| Crystal | Space group | System | lab value | Theory | Result |
|---|---|---|---|---|---|
| Bi2O3 | Pnma, No. 62 | - | Bi2O3 (P21/c): cohesive energy 1735.6 kJ/mol, or 3.5977 eV per atom (298 K, enthalpy of atomisation at 298.15 K); Bi2O3 (α (bismite), P21/c): density 9.371 g/cm³ (298 K, X-ray density) | r2SCAN+rVV10 | ρ_calc 8.90 g/cm³; cohesive energy 4.03 eV/atom |
| AgInTeSe | Cc | - | - | AMSET without the carriers' screening of phonons (r2SCAN's bands fitted to HSE06's, with spin-orbit coupling) | μh (AMSET, 600 K) 28 cm2/V·s; AMSET power factor S²σ at optimal hole doping at 600 K 12.6 μW/(cm K²); AMSET-predicted Seebeck coefficient α at nh = 10¹⁹ cm⁻³ and T = 600 K 364 μV/K; maximum p-type thermoelectric figure of merit at 600 K (assumed κL) 0.49; hole mobility μh at 600 K along the second-highest-mobility axis (AMSET) 24 cm2/V·s; inverse hole lifetime due to polar phonons in the impurity-free crystal at 600 K 89.1 per ps |
| orthorhombic Nd2TiO5 | - | T = 600 K | - | r2SCAN | 50% thermal conductivity accumulation frequency 52 cm-1; 90% thermal conductivity accumulation frequency 211 cm-1 |
| Sc6Rh2Ga | Immm | - | - | r2SCAN | width of the energy range where the principal components of Re ε differ in sign 0.00 eV; average imaginary part of the interband relative permittivity (800–2500 nm) 40 |
| Zr2CO | C2/c | - | - | r2SCAN | compression modulus 212 GPa |
| ordered MgTe0.75Se0.25 | P-43m, No. 215 | temperature: 300, bands: hse06, carriers: electrons, doping: 19 | - | phonons at Γ and the response to a field (r2SCAN+rVV10) | static permittivity entered in the AMSET transport calculation 7.1; effective energy of the polar optical phonons 38 meV |
| Pm-3m NbRh3(100) on I4/mmm Ba2ZrO4(001) | - | - | - | r2SCAN+rVV10 | minimum atom–atom distance between film and substrate 2.08 Å; interface dipole potential 4.67 eV |
| Zn2GeSiAs4 | I-4, No. 82 | H_i | - | the study of a defect (r2SCAN+rVV10, against HSE06's band edges) | E_f(defect) at EF = (EV + EC)/2 for the most favorable chemical potentials 1.92 eV |